Ni(SO4)2 (space group C2/m) | r2SCAN+U+rVV10 | stiffness coefficient c46: -1.7 GPa
TaSnScO6 (space group No. 102) | r2SCAN | stiffness coefficient c11: 269 GPa | stiffness coefficient c12: 183 GPa | stiffness coefficient c13: 146 GPa | stiffness coefficient c33: 442 GPa | stiffness coefficient c44: 99.6 GPa | stiffness coefficient c66: 207 GPa
Zn2Tm (space group No. 74) | r2SCAN | stiffness coefficient c44: 47.8 GPa | stiffness coefficient c55: 65.3 GPa | stiffness coefficient c66: 45.1 GPa
Ga4InAgTe8 (space group No. 5) | r2SCAN+rVV10 and r2SCAN | stiffness coefficient c44: 26.4 GPa | stiffness coefficient c55: 13.3 GPa | stiffness coefficient c66: 26.7 GPa | stiffness coefficient c15: 0.4 GPa | stiffness coefficient c25: 0.1 GPa | stiffness coefficient c35: -0.4 GPa
GdSeO3Cl (space group No. 62) | r2SCAN | stiffness coefficient c11: 34.4 GPa | stiffness coefficient c12: 11.2 GPa | stiffness coefficient c13: 36.8 GPa | stiffness coefficient c22: 159 GPa | stiffness coefficient c23: 25.7 GPa | stiffness coefficient c33: 109 GPa
La4Sb2PSe (space group No. 10) | r2SCAN+rVV10 | stiffness coefficient c11: 115 GPa | stiffness coefficient c12: 35.3 GPa | stiffness coefficient c13: 50.1 GPa | stiffness coefficient c22: 114 GPa | stiffness coefficient c23: 49.7 GPa | stiffness coefficient c33: 98.8 GPa
MnNi2Te3 (space group No. 11) | r2SCAN+rVV10 | stiffness coefficient c11: 43.1 GPa | stiffness coefficient c12: 22.1 GPa | stiffness coefficient c13: 20.1 GPa | stiffness coefficient c22: 66.6 GPa | stiffness coefficient c23: 15.2 GPa | stiffness coefficient c33: 72.6 GPa
K2Fe(SO4)2·6H2O (space group No. 14) | r2SCAN+U | stiffness coefficient c11: 39.0 GPa | stiffness coefficient c12: 21.8 GPa | stiffness coefficient c13: 20.4 GPa | stiffness coefficient c22: 44.5 GPa | stiffness coefficient c23: 17.4 GPa | stiffness coefficient c33: 41.9 GPa